Computed values

Ag5ScSe4 in C2/m, no. 12
functional: r²SCAN
ratio of bulk to shear moduli (K/G): 4.60
longitudinal speed of sound: 3.42 km s⁻¹
shear sound velocity: 1.40 km s⁻¹
mean sound velocity vm: 1.59 km s⁻¹
Debye temperature TD: 171 K
minimum lattice thermal conductivity: 0.45 W/(m·K)

MgGe2Te2 in P-3m1, no. 164
functional: r²SCAN+rVV10
density: 5.05 g/cm^3
E_compound − E_competing phases: 73 meV atom⁻¹
cohesive energy: 3.36 eV per atom
DOS at the Fermi level: 0.12 per eV per atom